Calculated properties

r2SCAN meta-GGA gives HfOsSi [Pnma] a volume of 15.8 Å³ per atom.

r2SCAN meta-GGA gives ordered Ba0.5Sr0.5SiO3 [P21] a volume of 15.1 Å³ per atom.

r²SCAN+rVV10 gives KFeBr3 [Pnma] a volume of 26.9 Å³ per atom.

DFT (PBEsol) gives Li5NiCuSi2 [P3m1] a volume of 12.6 Å³ per atom.